[r²SCAN] Sn2PdIrSc2Li2 in P-4m2, No. 115, 119Sn Mössbauer effect: isomer shift against CaSnO3 or SnO2 (Sn) = 1.42 mm/s, quadrupole splitting (Sn) = -0.08 mm/s, field gradient Vzz (Sn) = 0.89 ×10²¹ V/m², field gradient's asymmetry (Sn) = 0.83